DFT results

Te2MoO9 in P-3m1
functional: PET-OMat-S (machine-learned potential)
volume of the conventional unit cell (Z = 1): 166.7 Å³

CdMgS2 in Pna21, #33
functional: r²SCAN+rVV10
conventional cell volume: 379.5 Å³
number of formula units Z: 4

Zr2HfS6 in P-3m1, #164
functional: DFT (LDA)
unit cell volume (Z = 1): 161.6 Å³
volume per atom: 17.96 Å³

CaZnPH in R-3m
functional: DFT-HSE06
conventional cell volume (hexagonal axes, 24 atoms): 403.5 Å³
volume per atom: 16.81 Å³

SnCdMg3SiO8 in R3m, #160
functional: SevenNet-0 (machine-learned potential)
unit cell volume (hexagonal axes): 480.4 Å³
number of formula units Z: 3

InAg2Au in I4/mmm, #139
functional: DFT-PBEsol
unit cell volume: 142.2 Å³
number of formula units Z: 2
volume per atom: 17.77 Å³

A15 SnMo3 in Pm-3n, #223
functional: DFT-PBEsol
volume of the conventional unit cell: 129.8 Å³
number of formula units Z: 2

Mo2AlC MAX phase in P63/mmc
functional: DFT-PBEsol
cell volume (8 atoms): 104.2 Å³

ZnSnSe2 in Pm
functional: BLYP
volume of the conventional unit cell: 120.1 Å³
number of formula units Z: 1
volume per atom: 30.02 Å³

Sb2Se2Te in R-3m, #166
functional: PBEsol+D3(BJ)
cell volume (hexagonal axes): 396.0 Å³
number of atoms in the cell: 15

SrAs in P-62m, #189
functional: DFT-r2SCAN
conventional cell volume (12 atoms): 371.5 Å³

2H-tungsten diselenide
functional: r²SCAN+rVV10
cell volume: 124.0 Å³
number of atoms in the cell: 6

MgSr2P2 in Cmc21, #36
functional: DFT-r2SCAN
unit cell volume: 539.0 Å³
number of atoms in the cell: 20

Cd2SrO3 in P-3m1, #164
functional: DFT-HSE06
cell volume V: 85.20 Å³
number of atoms in the cell: 6

Bi2Eu2RbCs in P4mm, #99
functional: r²SCAN+rVV10
cell volume: 276.2 Å³
number of formula units Z: 1

Si2CN4 in Aea2, #41
functional: DFT-PBEsol
conventional cell volume (Z = 4): 373.9 Å³
volume per atom: 13.36 Å³